Computed values

DFT (r2SCAN) run on In2Sn5 [R-3m, No. 166] finished: Fermi-level density of states g(EF) in the presence of SOC = 0.50 per eV per atom
DFT (r2SCAN) run on Rh5Ga6 [Immm, No. 71] finished: ρλ product along the least favorable axis = 31.2 ×10⁻¹⁶ Ω m²